## InSr2N (Cmcm)
r2SCAN+rVV10 results
elastic constant (C11): 82.5 GPa
elastic constant (C12): 17.7 GPa
elastic constant (C13): 20.3 GPa
elastic constant (C22): 62.8 GPa
elastic constant (C23): 28.9 GPa
elastic constant (C33): 95.2 GPa

## ZnAg6Mg5 (Immm)
r2SCAN meta-GGA results
elastic constant (C11): 135 GPa
elastic constant (C12): 64.7 GPa
elastic constant (C13): 24.2 GPa
elastic constant (C22): 90.1 GPa
elastic constant (C23): 66.5 GPa
elastic constant (C33): 132 GPa

## Ba2Pd6GeAs (R-3m)
r2SCAN meta-GGA results
elastic constant (C11): 136 GPa
elastic constant (C12): 71.2 GPa
elastic constant (C13): 72.2 GPa
elastic constant (C33): 122 GPa
elastic constant (C44): 20.5 GPa
elastic constant (C14): -11.2 GPa

## ZnScInTe3 (Cmcm)
r2SCAN+rVV10 results
elastic constant (C11): 73.9 GPa
elastic constant (C12): 23.6 GPa
elastic constant (C13): 12.1 GPa
elastic constant (C22): 40.8 GPa
elastic constant (C23): 11.4 GPa
elastic constant (C33): 72.3 GPa

## PtRhGe (F-43m)
r2SCAN meta-GGA results
elastic constant (C11): 342 GPa
elastic constant (C12): 138 GPa
elastic constant (C44): 52.3 GPa

## ZnSc2Se4O12 (Pc)
r2SCAN meta-GGA results
elastic constant (C11): 81.1 GPa
elastic constant (C12): 26.7 GPa
elastic constant (C13): 30.8 GPa
elastic constant (C22): 63.0 GPa
elastic constant (C23): 26.1 GPa
elastic constant (C33): 56.9 GPa

## EuTaO4 (C2/c)
r2SCAN meta-GGA results
elastic constant (C46): -4.6 GPa

## GaIr2Mg4Si (P-6m2)
r2SCAN meta-GGA results
elastic constant (C11): 222 GPa
elastic constant (C12): 116 GPa
elastic constant (C13): 59.7 GPa
elastic constant (C33): 128 GPa
elastic constant (C44): 62.6 GPa

## AgTaS2 (P63/mmc)
r2SCAN meta-GGA results
elastic constant (C11): 174 GPa
elastic constant (C12): 42.6 GPa
elastic constant (C13): 58.5 GPa
elastic constant (C33): 293 GPa
elastic constant (C44): 12.0 GPa

## PbKRbO3 (C2/c)
r2SCAN meta-GGA results
elastic constant (C11): 65.4 GPa
elastic constant (C12): 30.2 GPa
elastic constant (C13): 22.2 GPa
elastic constant (C22): 73.2 GPa
elastic constant (C23): 28.7 GPa
elastic constant (C33): 87.1 GPa

## Ga4MgSr5 (P4/mmm)
r2SCAN meta-GGA results
elastic constant (C11): 48.4 GPa
elastic constant (C12): 21.2 GPa
elastic constant (C13): 21.8 GPa
elastic constant (C33): 42.9 GPa
elastic constant (C44): 31.0 GPa
elastic constant (C66): 28.4 GPa

## C13H13NO2 (P2_1)
r2SCAN+rVV10 results
elastic constant (C46): 1.2 GPa